When Mo0.7Re0.3 (Im-3m, bcc) is measured, the Sommerfeld coefficient is 4.1 mJ/(mol K²).
When Li0.9Mo6O17 is measured, the Sommerfeld coefficient is 5 mJ/(mol K²).
Researchers measured Nb (bcc) and found that its Sommerfeld coefficient is 8.4 mJ/(mol K²).
When Zr0.55Al0.10Ni0.05Cu0.30 (amorphous, cast rod, includes glassy linear term) is measured, the Sommerfeld coefficient is 3.55 mJ/(mol K²).
Researchers measured UPt3 (low-temperature C/T, heavy-electron) and found that its Sommerfeld coefficient is 400 mJ/(mol K²).
When U3Au3Sn4 (I-43d, polycrystal, Y3Au3Sb4 type, C/T extrapolated to 0 K including low-temperature upturn) is measured, the Sommerfeld coefficient is 840 mJ/(mol K²).
Researchers measured UPt3 (hcp) and found that its Sommerfeld coefficient is 420 mJ/(mol K²).
Researchers measured Cu (1 to 5 K) and found that its Sommerfeld coefficient is 0.69 mJ/(mol K²).
Researchers measured TiB2 and found that its Sommerfeld coefficient is 1.401 mJ/(mol K²).
Researchers measured YbCo2Zn20 (Fd-3m, CeCr2Al20 type, heavy fermion, low-temperature value) and found that its Sommerfeld coefficient is 7900 mJ/(mol K²).
When CaRu0.6Mn0.4O3 (ceramic, orthorhombic distorted perovskite) is measured, the Sommerfeld coefficient is 38 mJ/(mol K²).
Researchers measured Ti0.7287Nb0.2656Mn0.0057 (Im-3m, bcc, beta-annealed and quenched) and found that its Sommerfeld coefficient is 8.46 mJ/(mol K²).